Simulation summary

r²SCAN run on K1 Li3 O4 Pb1 (P-1) finished: average electron effective mass = 0.55 m₀
r²SCAN run on Ge2 O8 Ta1 Y1 (I-4m2) finished: ΔE_hull = 100 meV per atom, cohesive energy E_c = 6.14 eV/atom, mass per unit volume = 6.34 g/cm3, formation energy with SOC = -2.588 eV/atom
MS1 run on Ni1 Pt1 V6 (Pm-3) finished: mean density of states in a window of roughly ±0.2 eV centred on E_F = 1.265 states/eV per atom
HSEsol run on Ag3 Bi6 Ni2 Pt1 (R-3) finished: volume = 22.3 Å³/atom